Calculated properties

stannite CuZn2GaSe4 (space group I-42m), Zn on Ga's site, in the growth that favours it most / r2SCAN with HSE06 band edges / formation energy in the 0 charge state with the Fermi level at the valence band maximum: 0.91 eV / formation energy in the -1 charge state with the Fermi level at the valence band maximum: 0.97 eV
rhombohedral cesium hexafluoroaurate (CsAuF6) (space group No. 148) / r²SCAN / average electron effective mass: 9.90 mₑ
rhombohedral NbZn17Zr (space group No. 160) / r²SCAN / 4d-projected local density of states at the Fermi level per eV per zirconium atom: 1.22 / 4d-projected local density of states at the Fermi level per eV per niobium atom: 1.82 / 3d-projected local density of states at the Fermi level per eV per zinc atom: 0.007
rhombohedral CHf2P (space group No. 166) / r²SCAN / ρλ along the worst axis: 26.7 ×10⁻¹⁶ Ω m²
junction between Al0.5625Ga0.4375N and Al0.75Ga0.25N grown on AlN(0001) / HSE06+SOC (remark: this method failed a lab check: barrier for holes) / valence band offset (first layer relative to the second layer): 0.228 eV
trigonal AlLaO8P2 (space group No. 147), evaluated at temperature T = 300 K / r²SCAN / phonon thermal conductivity along the a axis: 3.5 W/mK / lattice contribution to the b-axis thermal conductivity: 3.5 W/mK / κph ∥ c: 2.4 W/mK
GdGa (space group Cmcm) / r²SCAN / magnetization M: 3.83 μ_B/atom
cubic Al6O12PoSr4 (space group No. 217) / r2SCAN shifted to the HSE06 gap+SOC / long-wavelength refractive index: 1.78 / clamped-ion dielectric permittivity ε(∞): 3.18 / n at 589 nm: 1.87 / E_onset (direct absorption, α = 1/μm): 2.75 eV / calculated absorption threshold measured from the band-gap energy: 0.02 eV / E_onset (direct absorption, α = 10/μm): 3.72 eV
hexagonal BaCaOSe (space group No. 186) / GGA-PBEsol / lowest zone-center optical phonon frequency (negative if imaginary): 49.26 1/cm / ε∞ (isotropic average): 4.304 / long-wavelength index of refraction (isotropic average): 2.075 / optical anisotropy Δn (ne − no): -0.017
MnSbSe4 (space group P2/m) / r2SCAN+rVV10 / root-mean-square displacement of selenium atoms along a at 298 K: 0.116 angstrom / √⟨u_b²⟩ of Se at 298 K: 0.103 angstrom / rms thermal displacement of Se atoms parallel to c at 298 K: 0.106 angstrom
trigonal BiMgO6Te (space group No. 163) / r²SCAN / magnitude of the Mg quadrupole coupling constant: 4.10 MHz / highest zero-field quadrupole resonance frequency of the Mg nuclei: 1.23 MHz / electric field gradient Vzz at Te: 3.07 ×10²¹ V/m² / η of the EFG at Te: 0.00 / electric field gradient Vzz at O: 12.7 ×10²¹ V/m² / η of the EFG at O: 0.73
WPd2Pt3 (space group Cmmm) / r²SCAN / Drude plasma frequency: 4.06 eV / square root of the mean-square Fermi velocity: 4.13 ×10⁵ m/s / figure of merit ρ0λ: 13.6 ×10⁻¹⁶ Ω m² / minimum unscreened plasma frequency: 3.57 eV / largest principal plasma frequency: 4.34 eV / resistivity–mean free path product along the best axis: 12.3 ×10⁻¹⁶ Ω m²